We ran HSE06+D3 on rock-salt HfC (Fm-3m) and found that its volume of the unit cell is 97.28 Å³ and its number of atoms in the cell is 8.

When Ru₄Na₃O₁₂ (#148) is calculated with DFT (r2SCAN), the volume of the unit cell (hexagonal axes) is 2346 Å³ and the number of atoms in the cell is 171.

When AlHg₂CuSe₄ (#82) is calculated with DFT (r2SCAN), the volume of the unit cell is 403.7 Å³ and the number of atoms in the cell is 16.

When L10 NiMn is calculated with hybrid DFT (HSE06) (remark: doubtful: it relaxed to a cell whose proportions differ from the given one's by over 8%), the volume of the unit cell is 25.75 Å³, the number of atoms in the cell is 2 and the volume per atom is 12.88 Å³.

We ran DFT (PBEsol) on Au₁₀Ag₂Cu₂₁Pd₃ (#12) and found that its volume of the unit cell is 974.2 Å³ and its number of formula units Z is 2.

We ran PET-OMat-S (machine-learned potential) on Ga₃SiCN₃ (#6) and found that its volume of the unit cell (Z = 1) is 90.78 Å³.

When thulium orthoferrite (#62) is calculated with BLYP, the volume of the unit cell is 230.4 Å³ and the number of formula units Z is 4.

We ran WC on In₃CuLu (#107) and found that its volume of the unit cell is 220.2 Å³ and its number of atoms in the cell is 10.

When Zn₃Rh₁₂Cr (#123) is calculated with DFT (PBEsol), the volume of the unit cell is 213.4 Å³ and the number of atoms in the cell is 16.

We ran DFT (r2SCAN) on AgScBaS₂Se (#63) and found that its volume of the unit cell is 576.6 Å³ and its number of formula units Z is 4.

We ran DFT (PBEsol) on RuIrScB₂ (#119) and found that its volume of the unit cell is 119.9 Å³ and its number of atoms in the cell is 10.

We ran HSE06+D3 on Lu₂SiBr₂ (#164) and found that its volume of the unit cell (Z = 1) is 131.5 Å³.

When BaLaBO₆C (#11) is calculated with DFT (r2SCAN), the volume of the unit cell (20 atoms) is 287.0 Å³.

When TiNi4Cu (F-43m) is calculated with hybrid DFT (HSE06), the volume of the unit cell is 278.9 Å³ and the number of atoms in the cell is 24.

When Sc3ReC4 (Immm) is calculated with DFT (r2SCAN), the volume of the unit cell is 185.9 Å³ and the number of formula units Z is 2.

When iron (#139) is calculated with SevenNet-l3i5 (machine-learned potential) (remark: doubtful), the volume of the unit cell (2 atoms) is 21.32 Å³.

We ran r2SCAN+rVV10 on Ni₂Gd₂Cl (#194) and found that its volume of the unit cell is 208.6 Å³ and its number of atoms in the cell is 10.

We ran DFT (r2SCAN) on Rb2GaAlSn4 (Cc) and found that its volume of the unit cell is 981.4 Å³ and its number of atoms in the cell is 32.

We ran r2SCAN+rVV10 on Nb₂SrKO₆ (#123) and found that its volume of the unit cell is 128.6 Å³ and its number of atoms in the cell is 10.

We ran hybrid DFT (HSE06) on Cu₃CoTi₄ (#99) and found that its volume of the unit cell (8 atoms) is 111.5 Å³ and its volume per atom is 13.94 Å³.

We ran AM05 on Ni₂HfCa (#123) and found that its volume of the unit cell (4 atoms) is 69.61 Å³ and its volume per atom is 17.40 Å³.

We ran hybrid DFT (HSE06) on ZnCdSe₂ (#31) and found that its volume of the unit cell (8 atoms) is 207.1 Å³ and its volume per atom is 25.89 Å³.

We ran DFT (PBEsol) on Al₂RhMn (#139) and found that its volume of the unit cell is 104.7 Å³, its number of formula units Z is 2 and its volume per atom is 13.09 Å³.

We ran hybrid DFT (HSE06) on Co₂VTa₃ (#42) and found that its volume of the unit cell (24 atoms) is 349.1 Å³.

We ran DFT (PBEsol) on V5MoRu4 (P4/mmm) and found that its volume of the unit cell (10 atoms) is 132.9 Å³.

When nickel monosilicide (#225) is calculated with DFT (PBE), the volume of the unit cell (Z = 4) is 106.6 Å³.

When Ti₂O₂N (#15) is calculated with DFT (r2SCAN), the volume of the unit cell (Z = 4) is 207.2 Å³.

We ran DFT (r2SCAN) on Nb₃Te₄ (#176) and found that its volume of the unit cell (Z = 2) is 370.8 Å³.

When WCr₂CuO₈ (#65) is calculated with r2SCAN+U, the volume of the unit cell is 243.1 Å³, the number of formula units Z is 2 and the volume per atom is 10.13 Å³.

We ran DFT (r2SCAN) on Pd₅Zr₃ (#123) and found that its volume of the unit cell (8 atoms) is 140.5 Å³.

We ran DFT (r2SCAN) on Dy2IrGa3 (P63/mmc) and found that its volume of the unit cell is 220.8 Å³ and its number of formula units Z is 2.

We ran SevenNet-0 (machine-learned potential) on Mg2HfGeO6 (R3) and found that its volume of the unit cell (hexagonal axes, 30 atoms) is 327.3 Å³.